r2SCAN with HSE06 band edges predicts that a substitutional Cl impurity at the O site (Cl(O)) in orthorhombic Al4BaO7 in #31 (site 4b at 0.13 0.73 0.83, in the growth that favours it most) has an energy of formation for net charge +1 with the electron chemical potential at the VBM of -2.71 eV and an energy of formation for net charge -1 with the electron chemical potential at the VBM of 8.73 eV.
r2SCAN+rVV10 with HSE06 band edges gives an In monovacancy (V(In)) in tetragonal InMg2AgSe4 in #121 (in the growth that favours it most) (remark: further charges may be stable) an energy of formation for net charge +3 with the electron chemical potential at the VBM of 1.98 eV, an energy of formation for net charge +2 with the electron chemical potential at the VBM of 1.84 eV, an energy of formation for net charge +1 with the electron chemical potential at the VBM of 2.26 eV, an energy of formation for net charge 0 with the electron chemical potential at the VBM of 2.82 eV, an energy of formation for net charge -1 with the electron chemical potential at the VBM of 4.02 eV and an energy of formation for net charge -2 with the electron chemical potential at the VBM of 5.39 eV.
r2SCAN with HSE06 band edges gives Se on S's site in Al4C2SeS in I-4 (in the growth that favours it most) an energy of formation for net charge 0 with the electron chemical potential at the VBM of -0.05 eV.
r2SCAN with HSE06 band edges gives a Cd monovacancy (V(Cd)) in beta-NaFeO2-type cadmium germanium nitride (in equilibrium with the phases into which the crystal would decompose) an energy of formation for net charge +4 with the electron chemical potential at the VBM of 2.24 eV, an energy of formation for net charge +2 with the electron chemical potential at the VBM of 3.28 eV, an energy of formation for net charge -1 with the electron chemical potential at the VBM of 5.48 eV and an energy of formation for net charge -2 with the electron chemical potential at the VBM of 6.85 eV.